Simulation summary

Within r²SCAN+rVV10, spinel Dy₂CdS₄ (at 600 K) is found to have a cubic forces at classical thermal displacements percent of harmonic of 29, a four phonon percent of heat carrying phonons scattering of 20 and a tunnelling percent of conductivity of 8. R-3m RbTbS2(0001) on R-3m CaCN2(01-12) was studied in r²SCAN+rVV10, where its work of separation equals 0.168 J/m², its shortest distance across equals 3.32 Å and its interface dipole equals -0.322 eV. Within r²SCAN+rVV10 shifted to the HSE06 gap, Tl₃Er₂SbS₆ (C2/m) (remark: 4f levels left out) is found to have a calculated onset above band gap of 0.41 eV, an onset of direct absorption at 10 per μm of 2.30 eV, a direct absorption at 589 nm of 6.7 per μm and an efficiency of an ideal solar cell 0.5 μm thick by direct absorption of 19.4 %. P-type carriers in RhAsP (P2₁/c) was studied in HSE06 + spin-orbit coupling, where its highest power factor over relaxation time (300 K) equals 13 ×10¹⁰ W/(m K² s), its highest power factor over relaxation time (600 K) equals 41 ×10¹⁰ W/(m K² s) and its highest power factor over relaxation time (900 K) equals 73 ×10¹⁰ W/(m K² s). Within r²SCAN, GdIrO₃ (P2₁/c) is found to have a volume of 13.0 Å³/atom. LaAlTa₂O₈ (Imm2) was studied in vdW-DF-cx (remark: doubtful: it includes the strain energy of another functional's geometry), where its energy of formation equals -3.07 eV/atom. HfTa₃Si₂ (Fmm2) was studied in r²SCAN, where its net moment equals 0.00 μB/atom. CuNi₂IrO₆ (R3) (at 300 K) was studied in r²SCAN+U, where its median free path (heat carriers) equals 49 nm, its median speed (heat carriers) equals 3.1 km/s and its median lifetime (heat carriers) equals 14 ps. P-type carriers in beryllium diphosphide (C2/c) was studied in HSE06 + spin-orbit coupling, where its Seebeck coefficient at 600 K (doping 1e+18 per cm³) equals 593 μV/K, its Seebeck coefficient at 600 K (doping 1e+19 per cm³) equals 396 μV/K, its Seebeck coefficient at 600 K (doping 1e+20 per cm³) equals 212 μV/K and its Seebeck coefficient at 600 K (doping 1e+21 per cm³) equals 83 μV/K. Within optB86b-vdW, La₅YAu₄In₂ (I4mm) (remark: doubtful: it includes the strain energy of another functional's geometry) is found to have an energy of formation of -0.72 eV/atom. Within r²SCAN+rVV10, R-3m RbLuO2(0001) on I41/amd BaCu2O2(100) is found to have a work of separation of 0.285 J/m², a shortest distance across of 3.19 Å and an interface dipole of -0.795 eV. MnRh4ZnGa2 (P4/mmm) was studied in r²SCAN, where its electrons per atom (filled shells, Ga 4s) equals 1.2, its band centre from the Fermi level (filled shells, Ga 4s) equals -7.40 eV, its electrons per atom (filled shells, Ga 4p) equals 2.3 and its band centre from the Fermi level (filled shells, Ga 4p) equals -3.95 eV. Within HSE06+BSE, CsInW2O8 (P-3m1) (-3% biaxial strain in the (10-10) plane) is found to have a binding energy of the lowest direct exciton of 2.197 eV, an energy of the lowest bright exciton of 4.621 eV and a refractive index at 589 nm with excitons of 1.786. Within r²SCAN+U, CaMgMnCl₆ (P4₂nm) is found to have a mean Bader basin volume (Ca) of 13.1 Å³, a mean Bader basin volume (Mg) of 5.7 Å³, a mean Bader basin volume (Mn) of 11.6 Å³ and a mean Bader basin volume (Cl) of 31.4 Å³. TiBi₂ (Fddd) was studied in r²SCAN, where its states at the Fermi level equals 0.40 per eV per atom. lutetium disilicate (P2₁/c) was studied in r²SCAN, where its electron density of states mass equals 0.47 m_e, its effective density of conduction states at 300 K equals 8.1e+18 per cm³, its distance to the next conduction band equals 1.18 eV, its hole mass equals 2.9 m_e, its hole density of states mass equals 4.5 m_e and its effective density of valence states at 300 K equals 2.4e+20 per cm³. MgCrF₅ (P2₁2₁2₁) was studied in r²SCAN+U, where its electron density of states mass equals 5.4 m_e, its effective density of conduction states at 300 K equals 3.2e+20 per cm³, its distance to the next conduction band of its spin equals 0.00 eV, its distance to the conduction bottom of the other spin equals 1.20 eV, its hole mass equals 25 m_e and its hole density of states mass equals 20 m_e. AgAu₂F₁₂ (P1̄) was studied in r²SCAN+rVV10, where its elastic constant (C11) equals 31.1 GPa, its elastic constant (C12) equals 15.6 GPa, its elastic constant (C13) equals 17.9 GPa, its elastic constant (C22) equals 46.8 GPa, its elastic constant (C23) equals 19.9 GPa and its elastic constant (C33) equals 42.7 GPa. Ba₂AlV₂F₁₁ (P3₂) was studied in r²SCAN+U, where its bulk over shear modulus equals 2.49, its longitudinal sound speed equals 4.41 km/s, its transverse sound speed equals 2.25 km/s, its mean sound speed equals 2.53 km/s, its Debye temperature equals 313 K and its minimum lattice thermal conductivity equals 0.86 W/(m K). N-niobia (C2/m) was studied in HSE06, where its calculated band gap equals 3.04 eV. As measured, Nb2O5 (phase not stated) has a band gap of 3.48 eV. SrCaCe₂As₄ (P2/m) was studied in r²SCAN+rVV10, where its energy above hull equals 9 meV/atom, its cohesive energy equals 4.64 eV/atom and its density equals 5.37 g/cm³. Pd₂NbIn (P4/mmm) was studied in r²SCAN, where its elastic constant (C11) equals 227 GPa, its elastic constant (C12) equals 123 GPa, its elastic constant (C13) equals 142 GPa, its elastic constant (C33) equals 213 GPa, its elastic constant (C44) equals 85.4 GPa and its elastic constant (C66) equals 46.6 GPa. Within r²SCAN, Y5Co2Pd (I4/mcm) is found to have a volume of 23.5 Å³/atom. Within a dielectric-dependent hybrid + spin-orbit coupling, LaAl0.25Ga0.75O3/SrSn0.75Ti0.25O3 on SrTiO3(001) is found to have a hole barrier from the first layer into the second of 0.575 eV, a calculated first layer's gap of 5.949 eV and a calculated second layer's gap of 5.517 eV.